First-principles data

Rb2PtH2 in #166 / r²SCAN+rVV10 / average Bader volume per Rb atom 30.2 Å3 / average Bader volume per Pt atom 38.9 Å3 / average Bader volume per H atom 12.4 Å3
BiZnF5 in #15, holes / HSE06+SOC / (S²σ/τ)_max at T = 300 K 25 ×10¹⁰ W/(m K² s) / (S²σ/τ)_max at T = 600 K 41 ×10¹⁰ W/(m K² s) / (S²σ/τ)_max at T = 900 K 50 ×10¹⁰ W/(m K² s)
CsCdBr3 (cesium cadmium tribromide) in #194, point defect V(Cd) / r²SCAN+rVV10 with HSE06 band edges (remark: further charges may be stable) / ZPL position for electron capture by a center of charge -1 2.25 eV / dFC (electron capture, initial charge state -1) 1.46 eV / average phonon energy for electron capture in charge state -1 15 meV / Huang–Rhys factor S (lower bound, electron capture, q = -1) 94.6 / classical barrier height Eb for radiationless electron capture at defect charge -1 0.11 eV / peak emission energy Eem for electron capture at charge -1 (if radiative) 0.79 eV
a-Ge34As20Se46 / r²SCAN with HSE06's shift (remark: a learned potential made the glass) / n (λ = 1550 nm) 3.129
Pd5AgTe in #123 / r²SCAN (remark: doubtful: two programs disagree under PBEsol) / electronic density of states near the Fermi level (within about 0.2 eV) 0.435 states/eV per atom
CaLaPdPt in Amm2 / r²SCAN / DOS at the Fermi level (SOC included) 0.55 per eV per atom
ZrTi4N2 in #166 / r²SCAN / number of electrons outside the atoms per formula unit 0.02
amorphous Al54Y46 oxynitride with 12% N / r²SCAN+rVV10 (remark: a learned potential made the glass) / minimum thermal conductivity κ_min at 300 K from the Cahill model 1.1 W/m·K / Cahill minimum lattice thermal conductivity κ_min at high temperature 1.3 W/m·K / speed of sound (longitudinal) 6.34 km s⁻¹ / shear wave velocity 3.34 km s⁻¹
MnRu3(10-10) slab in #194 / r²SCAN / work function 4.6 eV
Rb2Ce(BO3)2 in #166 / r²SCAN shifted to the HSE06 gap / direct-transition absorption onset at α = 1 × 10⁴ cm⁻¹ 3.34 eV / calculated absorption onset relative to the band gap 0.22 eV / direct-transition absorption onset at α = 10 × 10⁴ cm⁻¹ 3.88 eV / α_dir(589 nm) 0.00 per μm / η_max of an ideal 0.5 μm thick solar cell (direct transitions only) 1.9 %
La3Rh6Sb2 in #229 / r²SCAN / net spin magnetic moment including spin–orbit interaction 0.47 μB per formula unit
C7H2BrCl2N in #14 / r²SCAN+rVV10 / electron effective mass at 12° from the normal to the ab plane 3.9 m_0 / electron effective mass me* at 12° from a 9.8 m_0 / electron effective mass along [010] 37 m_0